DFT results

crystal  symmetry  functional  unit cell volume [Å³]  number of formula units Z  volume per atom [Å³]
Ag2MgSnSe2Te2  C2  HSE06  488.0  2  30.50